Computed values

| crystal | space group | functional | result |
|---|---|---|---|
| Ca(NH3)2Br2 | C2/m | r²SCAN+rVV10 | electron occupation of the 2p subshell per nitrogen atom 4.4; band center ε_2p − E_VBM of occupied N states -4.15 eV; electron occupation of the 1s subshell per hydrogen atom 0.5; band center ε_1s − E_VBM of occupied H states -5.75 eV; electron occupation of the 4p subshell per bromine atom 5.7; band center ε_4p − E_VBM of occupied Br states -0.80 eV |
| C11H15N3O7 | P-1 | r²SCAN+rVV10 | electron occupation of the 2p subshell per nitrogen atom 2.5; band center ε_2p − E_VBM of occupied N states -7.25 eV |
| CaCr2O7 | P21 | r²SCAN | electron occupation of the 3d subshell per chromium atom 3.9; band center ε_3d − E_VBM of occupied Cr states -3.71 eV; electron occupation of the 2p subshell per oxygen atom 4.7; band center ε_2p − E_VBM of occupied O states -2.19 eV |
| Sc6As2S | C2/m | r²SCAN | electron occupation of the 3p subshell per sulfur atom 4.7; EF-referenced center of mass of the occupied S 3p partial DOS -5.65 eV |
| Fr2AuAs | Cmcm | r²SCAN+rVV10 | electron occupation of the 5d subshell per gold atom 9.7; band center ε_5d − E_VBM of occupied Au states -3.99 eV; electron occupation of the 4s subshell per arsenic atom 1.8; band center ε_4s − E_VBM of occupied As states -10.19 eV; electron occupation of the 4p subshell per arsenic atom 4.4; band center ε_4p − E_VBM of occupied As states -1.78 eV |
| Ti2Zn | Cmcm | r²SCAN | electron occupation of the 3d subshell per titanium atom 3.1; EF-referenced center of mass of the occupied Ti 3d partial DOS -1.35 eV; electron occupation of the 3d subshell per zinc atom 9.9; EF-referenced center of mass of the occupied Zn 3d partial DOS -7.33 eV |
| Sr7NbSi2N9 | P2_1/m | r²SCAN | electron occupation of the 4d subshell per niobium atom 3.1; band center ε_4d − E_VBM of occupied Nb states -2.74 eV; electron occupation of the 3p subshell per silicon atom 1.1; band center ε_3p − E_VBM of occupied Si states -3.89 eV; electron occupation of the 2p subshell per nitrogen atom 4.6; band center ε_2p − E_VBM of occupied N states -2.00 eV |
| C13H17Cl2N5O2Pt | P-1 | r²SCAN+rVV10 | electron occupation of the 5d subshell per platinum atom 8.4; band center ε_5d − E_VBM of occupied Pt states -2.76 eV; electron occupation of the 2p subshell per carbon atom 2.7; band center ε_2p − E_VBM of occupied C states -5.80 eV; electron occupation of the 2p subshell per oxygen atom 4.5; band center ε_2p − E_VBM of occupied O states -4.50 eV |